Simulation summary

r2SCAN run on HfZrAg8 (C2/m), uniaxially strained by +1.2% along [100] finished: maximum first-shell bond length around zirconium = 2.990 angstrom, mean lateral strain ε_lat = -0.450 %